First-principles data

[strained cells' stresses (r2SCAN)] NaCu3TiSe4 in P-43m, temperature: 300, bands: hse06, carriers: electrons, doping: 19: input longitudinal modulus for the AMSET calculation = 63 GPa
[strained cells' stresses (r2SCAN+rVV10)] In4Se3 in Pnnm: input longitudinal modulus for the AMSET calculation = 58 GPa
[strained cells' stresses (r2SCAN+rVV10)] Cu2ZnGeTeS3 in #8: input longitudinal modulus for the AMSET calculation = 120 GPa
[strained cells' stresses (r2SCAN)] Ba2Bi2O5 in P21/c: input longitudinal modulus for the AMSET calculation = 82 GPa
[strained cells' stresses (r2SCAN+rVV10)] Cd5Te4S in R3m: input longitudinal modulus for the AMSET calculation = 63 GPa
[strained cells' stresses (r2SCAN+rVV10)] Tl2InAlTe4 in #125, temperature: 600, bands: hse06, carriers: electrons, doping: 19: input longitudinal modulus for the AMSET calculation = 49 GPa
[strained cells' stresses (r2SCAN+rVV10)] Sr3Ge2P4 in #14: input longitudinal modulus for the AMSET calculation = 105 GPa
[strained cells' stresses (r2SCAN)] MgHg3As16 in #1, temperature: 600, bands: hse06, carriers: holes, doping: 19: input longitudinal modulus for the AMSET calculation = 61 GPa